compound  space group  case  method  remark  result
monoclinic Ga<sub>4</sub>SiO<sub>8</sub>  C2/m  electrons in the conduction band  r2SCAN+SOC  -  thermopower at 600 K for a doping level of 1e+18 cm⁻³ -438 uV/K; thermopower at 600 K for a doping level of 1e+19 cm⁻³ -245 uV/K; thermopower at 600 K for a doping level of 1e+20 cm⁻³ -88 uV/K
rock-salt rubidium chloride  -  holes  r2SCAN+SOC  -  thermopower at 600 K for a doping level of 1e+18 cm⁻³ 864 uV/K; thermopower at 600 K for a doping level of 1e+19 cm⁻³ 665 uV/K; thermopower at 600 K for a doping level of 1e+20 cm⁻³ 468 uV/K; thermopower at 600 K for a doping level of 1e+21 cm⁻³ 275 uV/K
SnICl  Pnma  electrons  r2SCAN+SOC  -  thermopower at 600 K for a doping level of 1e+18 cm⁻³ -616 uV/K; thermopower at 600 K for a doping level of 1e+19 cm⁻³ -419 uV/K; thermopower at 600 K for a doping level of 1e+20 cm⁻³ -228 uV/K; thermopower at 600 K for a doping level of 1e+21 cm⁻³ -85 uV/K
tetragonal MgZnSe<sub>2</sub>  I-42d  electrons in the conduction band  HSE06+SOC  -  thermopower at 600 K for a doping level of 1e+18 cm⁻³ -362 uV/K; thermopower at 600 K for a doping level of 1e+19 cm⁻³ -177 uV/K; thermopower at 600 K for a doping level of 1e+20 cm⁻³ -54 uV/K
orthorhombic silver metaniobate  Cmcm  holes  r2SCAN+SOC  The undoped crystal's own electrons and holes change the coefficient by 10 μV/K or more up to 10¹⁸ per cm³ at 900 K, and the second set's often at heavier doping and lower temperature too. Those values hang on the gap, and on giving electrons and holes the same relaxation time. r2SCAN usually makes a gap too narrow. HSE06 gives these bands a gap of 2.36 eV  thermopower at 600 K for a doping level of 1e+18 cm⁻³ 798 uV/K; thermopower at 600 K for a doping level of 1e+19 cm⁻³ 600 uV/K; thermopower at 600 K for a doping level of 1e+20 cm⁻³ 405 uV/K; thermopower at 600 K for a doping level of 1e+21 cm⁻³ 229 uV/K
triclinic tungstic oxide  P-1  holes  HSE06+SOC  -  thermopower at 600 K for a doping level of 1e+18 cm⁻³ 813 uV/K; thermopower at 600 K for a doping level of 1e+19 cm⁻³ 614 uV/K; thermopower at 600 K for a doping level of 1e+20 cm⁻³ 417 uV/K; thermopower at 600 K for a doping level of 1e+21 cm⁻³ 225 uV/K
tetragonal LiBiF<sub>4</sub>  I4<sub>1</sub>/a  electrons in the conduction band  r2SCAN+SOC  The electrons are so heavy that they may hop rather than move in bands, which the calculation assumes  thermopower at 600 K for a doping level of 1e+18 cm⁻³ -811 uV/K; thermopower at 600 K for a doping level of 1e+19 cm⁻³ -612 uV/K; thermopower at 600 K for a doping level of 1e+20 cm⁻³ -414 uV/K; thermopower at 600 K for a doping level of 1e+21 cm⁻³ -213 uV/K
triclinic GeAs<sub>2</sub>O<sub>7</sub>  P-1  holes  r2SCAN+SOC  The holes are so heavy that they may hop rather than move in bands, which the calculation assumes  thermopower at 600 K for a doping level of 1e+18 cm⁻³ 781 uV/K; thermopower at 600 K for a doping level of 1e+19 cm⁻³ 582 uV/K; thermopower at 600 K for a doping level of 1e+20 cm⁻³ 384 uV/K; thermopower at 600 K for a doping level of 1e+21 cm⁻³ 190 uV/K
monoclinic AgSn<sub>2</sub>As<sub>3</sub>  Cc  electrons in the conduction band  r2SCAN+SOC  The undoped crystal's own electrons and holes change the coefficient by 10 μV/K or more up to 10¹⁹ per cm³ at 300 K, up to 10²⁰ at 600 K and up to 10²⁰ at 900 K, and the second set's often at heavier doping and lower temperature too. Those values, of which some even have their sign reversed, hang on the overlap, and on giving electrons and holes the same relaxation time. r2SCAN can close a real gap. HSE06 gives these bands a gap of 0.04 eV  thermopower at 600 K for a doping level of 1e+18 cm⁻³ -29 uV/K; thermopower at 600 K for a doping level of 1e+19 cm⁻³ -49 uV/K; thermopower at 600 K for a doping level of 1e+20 cm⁻³ -117 uV/K; thermopower at 600 K for a doping level of 1e+21 cm⁻³ -50 uV/K
AsSe2  C2/m  holes  r2SCAN+SOC  The undoped crystal's own electrons and holes change the coefficient by 10 μV/K or more up to 10¹⁹ per cm³ at 900 K, and the second set's often at heavier doping and lower temperature too. Those values hang on the gap, and on giving electrons and holes the same relaxation time. r2SCAN usually makes a gap too narrow. HSE06 gives these bands a gap of 1.06 eV  thermopower at 600 K for a doping level of 1e+18 cm⁻³ 554 uV/K; thermopower at 600 K for a doping level of 1e+19 cm⁻³ 363 uV/K; thermopower at 600 K for a doping level of 1e+20 cm⁻³ 174 uV/K; thermopower at 600 K for a doping level of 1e+21 cm⁻³ 71 uV/K
trigonal YAgZnF<sub>6</sub>  P-31c  electrons in the conduction band  r2SCAN+SOC  -  thermopower at 600 K for a doping level of 1e+18 cm⁻³ -506 uV/K; thermopower at 600 K for a doping level of 1e+19 cm⁻³ -310 uV/K; thermopower at 600 K for a doping level of 1e+20 cm⁻³ -135 uV/K
monoclinic aluminum orthophosphate  P2<sub>1</sub>  electrons in the conduction band  HSE06+SOC  -  thermopower at 600 K for a doping level of 1e+18 cm⁻³ -509 uV/K; thermopower at 600 K for a doping level of 1e+19 cm⁻³ -313 uV/K; thermopower at 600 K for a doping level of 1e+20 cm⁻³ -135 uV/K
K2BaCr2O8  R-3m  holes  HSE06+SOC  -  thermopower at 600 K for a doping level of 1e+18 cm⁻³ 766 uV/K; thermopower at 600 K for a doping level of 1e+19 cm⁻³ 567 uV/K; thermopower at 600 K for a doping level of 1e+20 cm⁻³ 370 uV/K; thermopower at 600 K for a doping level of 1e+21 cm⁻³ 187 uV/K
cubic PtIn<sub>6</sub>Si<sub>2</sub>O<sub>9</sub>  Fm-3m  holes  r2SCAN+SOC  -  thermopower at 600 K for a doping level of 1e+18 cm⁻³ 785 uV/K; thermopower at 600 K for a doping level of 1e+19 cm⁻³ 586 uV/K; thermopower at 600 K for a doping level of 1e+20 cm⁻³ 388 uV/K; thermopower at 600 K for a doping level of 1e+21 cm⁻³ 186 uV/K
TiCoAs  Pnma  holes  r2SCAN+SOC  The undoped crystal's own electrons and holes change the coefficient by 10 μV/K or more up to 10²¹ per cm³ at 300 K, up to 10²¹ at 600 K and up to 10²¹ at 900 K, and the second set's often at heavier doping and lower temperature too. Those values, of which some even have their sign reversed, hang on the overlap, and on giving electrons and holes the same relaxation time. r2SCAN can close a real gap. HSE06 gives these bands no gap  thermopower at 600 K for a doping level of 1e+18 cm⁻³ -11 uV/K; thermopower at 600 K for a doping level of 1e+19 cm⁻³ -10 uV/K; thermopower at 600 K for a doping level of 1e+20 cm⁻³ -5 uV/K; thermopower at 600 K for a doping level of 1e+21 cm⁻³ 38 uV/K
monoclinic strontium metagermanate  C2/c  holes  HSE06+SOC  -  thermopower at 600 K for a doping level of 1e+18 cm⁻³ 768 uV/K; thermopower at 600 K for a doping level of 1e+19 cm⁻³ 570 uV/K; thermopower at 600 K for a doping level of 1e+20 cm⁻³ 372 uV/K; thermopower at 600 K for a doping level of 1e+21 cm⁻³ 177 uV/K
monoclinic La<sub>2</sub>OS<sub>2</sub>  P2<sub>1</sub>/c  holes  HSE06+SOC  -  thermopower at 600 K for a doping level of 1e+18 cm⁻³ 655 uV/K; thermopower at 600 K for a doping level of 1e+19 cm⁻³ 457 uV/K; thermopower at 600 K for a doping level of 1e+20 cm⁻³ 260 uV/K; thermopower at 600 K for a doping level of 1e+21 cm⁻³ 82 uV/K
orthorhombic SrCaMgAs<sub>2</sub>  Cmc2<sub>1</sub>  electrons in the conduction band  HSE06+SOC  -  thermopower at 600 K for a doping level of 1e+18 cm⁻³ -480 uV/K; thermopower at 600 K for a doping level of 1e+19 cm⁻³ -285 uV/K; thermopower at 600 K for a doping level of 1e+20 cm⁻³ -117 uV/K
TaON  I41md  electrons  r2SCAN+SOC  -  thermopower at 600 K for a doping level of 1e+18 cm⁻³ -515 uV/K; thermopower at 600 K for a doping level of 1e+19 cm⁻³ -318 uV/K; thermopower at 600 K for a doping level of 1e+20 cm⁻³ -139 uV/K
orthorhombic Ga(NH<sub>3</sub>)F<sub>3</sub>  Aem2  holes  HSE06+SOC  The holes are so heavy that they may hop rather than move in bands, which the calculation assumes  thermopower at 600 K for a doping level of 1e+18 cm⁻³ 871 uV/K; thermopower at 600 K for a doping level of 1e+19 cm⁻³ 672 uV/K; thermopower at 600 K for a doping level of 1e+20 cm⁻³ 474 uV/K; thermopower at 600 K for a doping level of 1e+21 cm⁻³ 275 uV/K
KScO2  R-3m  electrons  HSE06+SOC  -  thermopower at 600 K for a doping level of 1e+18 cm⁻³ -654 uV/K; thermopower at 600 K for a doping level of 1e+19 cm⁻³ -456 uV/K; thermopower at 600 K for a doping level of 1e+20 cm⁻³ -262 uV/K; thermopower at 600 K for a doping level of 1e+21 cm⁻³ -98 uV/K
monoclinic Sm<sub>4</sub>N<sub>2</sub>S<sub>3</sub>  C2/m  electrons in the conduction band  r2SCAN+SOC  -  thermopower at 600 K for a doping level of 1e+18 cm⁻³ -645 uV/K; thermopower at 600 K for a doping level of 1e+19 cm⁻³ -446 uV/K; thermopower at 600 K for a doping level of 1e+20 cm⁻³ -248 uV/K; thermopower at 600 K for a doping level of 1e+21 cm⁻³ -61 uV/K
laurionite-type barium hydroxide iodide  -  electrons in the conduction band  r2SCAN+SOC  -  thermopower at 600 K for a doping level of 1e+18 cm⁻³ -575 uV/K; thermopower at 600 K for a doping level of 1e+19 cm⁻³ -378 uV/K; thermopower at 600 K for a doping level of 1e+20 cm⁻³ -194 uV/K; thermopower at 600 K for a doping level of 1e+21 cm⁻³ -74 uV/K
orthorhombic Sr<sub>3</sub>Al<sub>2</sub>Ge<sub>2</sub>  Immm  electrons in the conduction band  HSE06+SOC  -  thermopower at 600 K for a doping level of 1e+18 cm⁻³ -3 uV/K; thermopower at 600 K for a doping level of 1e+19 cm⁻³ -3 uV/K; thermopower at 600 K for a doping level of 1e+20 cm⁻³ -3 uV/K; thermopower at 600 K for a doping level of 1e+21 cm⁻³ -1 uV/K
BaSrTiS4  P21/m  holes  r2SCAN+SOC  -  thermopower at 600 K for a doping level of 1e+18 cm⁻³ 707 uV/K; thermopower at 600 K for a doping level of 1e+19 cm⁻³ 509 uV/K; thermopower at 600 K for a doping level of 1e+20 cm⁻³ 310 uV/K; thermopower at 600 K for a doping level of 1e+21 cm⁻³ 117 uV/K
monoclinic Rb<sub>3</sub>VO(CO<sub>3</sub>)(O<sub>2</sub>)<sub>2</sub>  Cm  holes  r2SCAN+SOC  The holes are so heavy that they may hop rather than move in bands, which the calculation assumes  thermopower at 600 K for a doping level of 1e+18 cm⁻³ 789 uV/K; thermopower at 600 K for a doping level of 1e+19 cm⁻³ 591 uV/K; thermopower at 600 K for a doping level of 1e+20 cm⁻³ 391 uV/K; thermopower at 600 K for a doping level of 1e+21 cm⁻³ 185 uV/K
YbMgGa4  P-6m2  electrons  HSE06+SOC  -  thermopower at 600 K for a doping level of 1e+18 cm⁻³ -17 uV/K; thermopower at 600 K for a doping level of 1e+19 cm⁻³ -17 uV/K; thermopower at 600 K for a doping level of 1e+20 cm⁻³ -17 uV/K; thermopower at 600 K for a doping level of 1e+21 cm⁻³ -16 uV/K
tetragonal MgHg<sub>2</sub>Cd<sub>2</sub>Se<sub>5</sub>  I-4m2  electrons in the conduction band  r2SCAN+SOC  The undoped crystal's own electrons and holes change the coefficient by 10 μV/K or more up to 10¹⁸ per cm³ at 900 K, and the second set's often at heavier doping and lower temperature too. Those values hang on the gap, and on giving electrons and holes the same relaxation time. r2SCAN usually makes a gap too narrow. HSE06 gives these bands a gap of 0.87 eV  thermopower at 600 K for a doping level of 1e+18 cm⁻³ -266 uV/K; thermopower at 600 K for a doping level of 1e+19 cm⁻³ -114 uV/K
HgGeTe  P3m1  holes  r2SCAN+SOC  The undoped crystal's own electrons and holes change the coefficient by 10 μV/K or more up to 10²¹ per cm³ at 300 K, up to 10²¹ at 600 K and up to 10²¹ at 900 K, and the second set's often at heavier doping and lower temperature too. Those values, of which some even have their sign reversed, hang on the overlap, and on giving electrons and holes the same relaxation time. r2SCAN can close a real gap. HSE06 gives these bands no gap  thermopower at 600 K for a doping level of 1e+18 cm⁻³ -11 uV/K; thermopower at 600 K for a doping level of 1e+19 cm⁻³ -11 uV/K; thermopower at 600 K for a doping level of 1e+20 cm⁻³ -11 uV/K; thermopower at 600 K for a doping level of 1e+21 cm⁻³ -9 uV/K
Sr3Al2Si2  Immm  holes  HSE06+SOC  -  thermopower at 600 K for a doping level of 1e+18 cm⁻³ -4 uV/K; thermopower at 600 K for a doping level of 1e+19 cm⁻³ -4 uV/K; thermopower at 600 K for a doping level of 1e+21 cm⁻³ -8 uV/K
tetragonal gallium orthoniobate  I-4  holes  r2SCAN+SOC  The holes are so heavy that they may hop rather than move in bands, which the calculation assumes  thermopower at 600 K for a doping level of 1e+18 cm⁻³ 887 uV/K; thermopower at 600 K for a doping level of 1e+19 cm⁻³ 688 uV/K; thermopower at 600 K for a doping level of 1e+20 cm⁻³ 490 uV/K; thermopower at 600 K for a doping level of 1e+21 cm⁻³ 290 uV/K
perovskite KMgF3  Pm-3m  holes  r2SCAN+SOC  -  thermopower at 600 K for a doping level of 1e+18 cm⁻³ 870 uV/K; thermopower at 600 K for a doping level of 1e+19 cm⁻³ 672 uV/K; thermopower at 600 K for a doping level of 1e+20 cm⁻³ 474 uV/K; thermopower at 600 K for a doping level of 1e+21 cm⁻³ 276 uV/K